Simulation summary

Task: estimate the DFT (r2SCAN) result for Li2EuPb [Fm-3m].
Answer: E_hull 0.0 meV per atom, E_coh per atom 2.54 eV atom⁻¹, density of states at the Fermi level 0.13 per eV per atom, γ_band 1.20 mJ/(mol K²), density 6.87 g/cc and formation energy per atom including spin-orbit coupling -0.512 eV atom⁻¹

Task: estimate the DFT (r2SCAN) result for PdCu4Au5 [P4/mmm].
Answer: E_hull 9 meV per atom, E_coh per atom 3.75 eV atom⁻¹, density of states at the Fermi level 0.28 per eV per atom, γ_band 6.7 mJ/(mol K²), density 15.05 g/cc and formation energy per atom including spin-orbit coupling -0.086 eV atom⁻¹

Q: What does DFT (r2SCAN) give for Ni2Rh [P21/m]?
A: The E_hull is 24 meV per atom, the E_coh per atom is 4.89 eV atom⁻¹, the density of states at the Fermi level is 0.96 per eV per atom, the γ_band is 6.78 mJ/(mol K²) and the density is 10.29 g/cc.

Task: estimate the DFT (r2SCAN) result for La4Ag3Sn [I4/mmm].
Answer: E_hull 47 meV per atom, E_coh per atom 3.87 eV atom⁻¹, density of states at the Fermi level 0.88 per eV per atom, γ_band 16.48 mJ/(mol K²), density 7.21 g/cc and formation energy per atom including spin-orbit coupling -0.420 eV atom⁻¹

Q: What does DFT (r2SCAN) give for NbRh5Pt6 [Immm]?
A: The E_hull is 50 meV per atom, the E_coh per atom is 5.90 eV atom⁻¹, the density of states at the Fermi level is 1.23 per eV per atom, the γ_band is 34.8 mJ/(mol K²), the density is 16.66 g/cc and the formation energy per atom including spin-orbit coupling is -0.253 eV atom⁻¹.

Q: What does r2SCAN+rVV10 give for Rb3Y2HfS6 [C2/m]?
A: The E_hull is 41 meV per atom, the E_coh per atom is 5.02 eV atom⁻¹, the density of states at the Fermi level is 0.34 per eV per atom, the γ_band is 9.6 mJ/(mol K²), the density is 4.37 g/cc and the formation energy per atom including spin-orbit coupling is -1.992 eV atom⁻¹.

Q: What does DFT (r2SCAN) give for Ti6PdGe [Pm-3]?
A: The E_hull is 21 meV per atom, the E_coh per atom is 4.91 eV atom⁻¹, the density of states at the Fermi level is 1.07 per eV per atom, the γ_band is 20.24 mJ/(mol K²) and the density is 6.05 g/cc.

Q: What does DFT (r2SCAN) give for BaMgPdSn2 [I-4m2]?
A: The E_hull is 82 meV per atom, the E_coh per atom is 3.50 eV atom⁻¹, the density of states at the Fermi level is 0.39 per eV per atom, the γ_band is 4.55 mJ/(mol K²), the density is 6.31 g/cc and the formation energy per atom including spin-orbit coupling is -0.622 eV atom⁻¹.

Q: What does r2SCAN+rVV10 give for Ba3P3I2 [Pnma]?
A: The E_hull is 0.0 meV per atom, the E_coh per atom is 4.05 eV atom⁻¹, the density of states at the Fermi level is 0.17 per eV per atom, the γ_band is 3.28 mJ/(mol K²), the density is 4.54 g/cc and the formation energy per atom including spin-orbit coupling is -1.518 eV atom⁻¹.

Q: What does DFT (r2SCAN) give for PtTi4S8 [C2/m]?
A: The E_hull is 37 meV per atom, the E_coh per atom is 5.07 eV atom⁻¹, the density of states at the Fermi level is 0.24 per eV per atom, the γ_band is 7.3 mJ/(mol K²), the density is 4.52 g/cc and the formation energy per atom including spin-orbit coupling is -1.367 eV atom⁻¹.

Task: estimate the DFT (r2SCAN) result for Ba3Pt2Ga4 [C2/m].
Answer: E_hull 75 meV per atom, E_coh per atom 3.93 eV atom⁻¹, density of states at the Fermi level 0.57 per eV per atom, γ_band 11.97 mJ/(mol K²), density 7.53 g/cc and formation energy per atom including spin-orbit coupling -0.718 eV atom⁻¹

Q: What does DFT (r2SCAN) give for Cu13Al3 [Amm2]?
A: The E_hull is 29 meV per atom, the E_coh per atom is 3.96 eV atom⁻¹, the density of states at the Fermi level is 0.30 per eV per atom, the γ_band is 11.4 mJ/(mol K²) and the density is 7.87 g/cc.